Simulation summary

- CaPd2As2 (I4/mmm): GGA-PBEsol volume per atom 18.6 A^3/atom
- AgSn2SbTe4 (P2/m): r2SCAN+rVV10 shear modulus G 21.7 GPa, Young's modulus (Y) 57.2 GPa, Poisson ratio 0.32, ρ 6.88 g/cm3, bulk modulus B 52.0 GPa, universal anisotropy factor A_U 1.7
- Mg2AuAlSe4 (001) surface (No. 121), outermost layer a half-occupied layer of Mg, subsurface 2 Se: r2SCAN+rVV10 Δz of surface Mg (positive away from the slab center) -2.20 Å
- Ir2Si on a Ge(111) substrate: r²SCAN interfacial energy σ 0.88 J/m^2
- WFeNiIr (No. 119): r²SCAN n(W 5d) per atom summed over filled states 5.0, E_F-referenced center of mass of the occupied W 5d partial DOS -3.56 eV, n(Fe 3d) per atom summed over filled states 6.6, E_F-referenced center of mass of the occupied Fe 3d partial DOS -3.10 eV, n(Ni 3d) per atom summed over filled states 8.8, E_F-referenced center of mass of the occupied Ni 3d partial DOS -2.40 eV
- La2Pd2O5 (No. 84), magnesium atom occupying a lanthanum lattice site (Mg_La): r2SCAN with HSE06 band edges (remark: further charges may be stable) FWHM at room temperature of the luminescence from electron capture by a centre of charge 0 0.34 eV
- BaPdF6 (No. 148): r2SCAN shifted to the HSE06 gap refractive index perpendicular to the c axis at 589 nm 1.69, n_c(589 nm) 1.70
- Pt3AlB (No. 167): r²SCAN single-crystal elastic constant C11 326 GPa, single-crystal elastic constant C12 223 GPa, single-crystal elastic constant C13 192 GPa, single-crystal elastic constant C33 226 GPa, single-crystal elastic constant C44 86.7 GPa, single-crystal elastic constant C14 28.1 GPa
- La3Cu4Zn4 (No. 71): r²SCAN heat of formation -0.26 eV atom⁻¹
- orthorhombic Ca2Si (No. 62): HSE06+SOC S_undoped(600 K) with DOS scattering -406 uV/K, S_undoped(900 K) with DOS scattering -251 uV/K
- BaLuSi4N7 (No. 186): r²SCAN distance to the convex hull 0.0 meV/atom, cohesive energy 6.00 eV atom⁻¹, ρ 5.65 g/cm3
- C20H11N3 (No. 2): r2SCAN+rVV10 distance to the convex hull 233 meV/atom, cohesive energy 5.63 eV atom⁻¹, ρ 1.48 g/cm3
- La3Pt4In2Ge2 (No. 164): r²SCAN absorptive part of the interband relative permittivity at 3 eV 10, absorptive part of the interband relative permittivity at 5 eV 7.2
- Nb8W (No. 139): r²SCAN mean atoms-in-molecules (AIM) charge on Nb 0.11 e, mean atoms-in-molecules (AIM) charge on W -0.90 e
- calcite CaCO3 (No. 167): PBE0, Reuss's bound, as under hydrostatic pressure incompressibility 76 GPa [lab value: bulk modulus 74.68 GPa (calcite, 298 K, adiabatic, Hill average of single-crystal stiffnesses, ultrasonic pulse)]
- Zr6CuAl2 (No. 189): r²SCAN reflectance at 450 nm 51 %, reflectance at 550 nm 56 %, reflectance at 633 nm 59 %, reflectance at 650 nm 59 %
- Al3Sn (No. 221): PBEsol+D3(BJ) volume per atom 18.2 A^3/atom
- ZnRhF6 (No. 148): r²SCAN spin splitting between the valence band edges 0.29 eV, opposite-spin CBM relative to the overall CBM 1.95 eV
- Ca3Ru2O7 (Cmc21): r²SCAN (remark: may be too low, without LO-TO splitting) ω_max 629 1/cm
- Lu6MnIn5O18 (No. 8): r2SCANh heat of formation -2.87 eV atom⁻¹
- Cr2RuIr5 (No. 139): GGA-PBEsol Poisson's ratio (Hill) 0.220, polycrystalline P-wave velocity 6.024 km s⁻¹, isotropic aggregate V_S 3.608 km s⁻¹, elastic-constant Debye temperature T_D 500.7 K
- CaMn2O4 (No. 62): r2SCAN+U first-neighbor distance r(Mn–O) 1.90 Å, first-neighbor distance r(Ca–O) 2.38 Å
- antiperovskite Ti3InC (No. 221): r²SCAN electron-phonon coupling parameter λ_ep 0.29, percentage of the electron-phonon coupling constant λ from the three lowest branches 35 %, superconducting critical temperature T_c 0.00 K, T_c (anisotropic) 0.00 K, γ (with electron-phonon mass enhancement) 9.4 mJ/(K² mol of formula units), density of states at the Fermi level for both spins 0.62 per eV per atom
- CsCuRhCl6 (No. 5): r2SCAN+rVV10 shifted to the HSE06 gap refractive index extrapolated to infinite wavelength 1.87, electronic part of the relative permittivity (ε_el) 3.50, refractive index at 589 nm 1.96, birefringence Δn at long wavelengths 0.116, birefringence (λ = 589 nm) 0.173, optical absorption edge at 1 μm⁻¹ (direct transitions only) 2.48 eV